DFT results

## PbSi₃ in Pmmn
SCAN+rVV10 results
conventional cell volume (Z = 2): 190.6 Å³
volume per atom: 23.82 Å³

## Rb₂PtI₆ in Fm-3m
TPSS results
conventional cell volume (Z = 4): 1551 Å³

## 1T-NiTe₂ in P-3m1
r2SCAN results
conventional cell volume: 70.17 Å³
number of atoms in the cell: 3
volume per atom: 23.39 Å³

## LaAgMgAl₄ in P4/mmm
r2SCAN results
conventional cell volume: 148.9 Å³
number of formula units Z: 1

## Tl₂AgAuGe₂Te₆ in C2/c
r2SCAN results
conventional cell volume (96 atoms): 3221 Å³

## Ta₂In₃ in P4/m
PBEsol results
conventional cell volume: 195.1 Å³
number of atoms in the cell: 10

## MgTe₂O₅ in Pbcn
r2SCAN+D4 results
conventional cell volume: 460.2 Å³
number of formula units Z: 4

## NaPd₂O₃ in R-3m
HSE06+D3 results
conventional cell volume (hexagonal axes): 501.5 Å³
number of atoms in the cell: 36

## Ta₄CoAl in P4/mcc
r2SCAN results
conventional cell volume (Z = 2): 196.2 Å³

## LiTlI₂ in Cmcm
r2SCAN+rVV10+SOC results
conventional cell volume: 570.2 Å³
number of atoms in the cell: 16

## CsRbMgFeH6 in P3m1
SG4 results
conventional cell volume: 154.0 Å³
number of atoms in the cell: 10

## Nb5SiAs2 in I4/mcm
r2SCAN results
conventional cell volume: 520.6 Å³
number of formula units Z: 4

## Cd₄HgSTe₄ in R3m
HSE06 results
conventional cell volume (hexagonal axes, 30 atoms): 997.8 Å³

## Li3As in Pm-3n
revTPSS results
conventional cell volume: 117.8 Å³
number of atoms in the cell: 8

## CdHg₂S₃ in Cc
PBEsol results
conventional cell volume: 606.8 Å³
number of formula units Z: 4

## Ta₂MoTe₃S₃ in Cm
optPBE-vdW results
conventional cell volume (Z = 2): 431.1 Å³

## Zr₂V₃Mn in R-3m
PBE results
conventional cell volume (hexagonal axes, 18 atoms): 287.6 Å³
volume per atom: 15.98 Å³

## CsNa₂Sb in Pmmn
r2SCAN+rVV10 results
conventional cell volume: 304.2 Å³
number of atoms in the cell: 8

## CdIn₅Zn₂ in I4/mmm
PBEsol results
conventional cell volume: 356.5 Å³
number of atoms in the cell: 16

## GdCu6AlSb6F42 in P-1
r2SCAN results
conventional cell volume: 796.9 Å³
number of formula units Z: 1
volume per atom: 14.23 Å³

## Lu2O3 in Ia-3
r2SCAN+rVV10 results
conventional cell volume: 1102 Å³
number of formula units Z: 16
volume per atom: 13.77 Å³

## SrPdZnGa₂ in I-4m2
r2SCAN results
conventional cell volume: 202.2 Å³
number of formula units Z: 2
volume per atom: 20.22 Å³

## C₂F₆S in P2₁/m
PET-MAD-S 1.6+D3(BJ) (machine-learned potential) results
conventional cell volume (18 atoms): 243.1 Å³

## NbNi₂ in P6₃/mmc
PBEsol results
conventional cell volume (Z = 4): 150.1 Å³

## Ti₆Sb₂H in P-4m2
PBEsol results
conventional cell volume: 139.1 Å³
number of formula units Z: 1

## Cs₂PdH₆ in Fm-3m
PBEsol results
conventional cell volume (Z = 4): 699.1 Å³
volume per atom: 19.42 Å³

## Ti₂HfSn in Cmcm
PET-OMat-S (machine-learned potential) results
conventional cell volume (16 atoms): 307.9 Å³

## 3R-MoTe2 in R3m
LDA results
conventional cell volume (hexagonal axes): 224.0 Å³
number of atoms in the cell: 9

## SbNTeO₇ in C2
r2SCAN+D4 results
conventional cell volume: 283.8 Å³
number of formula units Z: 2

## Na2Si2O5 in Ccc2
r2SCAN+rVV10 results
conventional cell volume: 487.4 Å³
number of atoms in the cell: 36

## Cd₃S₂Te in P6₃mc
PET-OMAD-S (machine-learned potential) results
conventional cell volume (Z = 2): 332.1 Å³
volume per atom: 27.68 Å³

## Ga₃AlBAs₅ in Imm2
r2SCAN+D3(BJ) results
conventional cell volume (Z = 2): 411.6 Å³
volume per atom: 20.58 Å³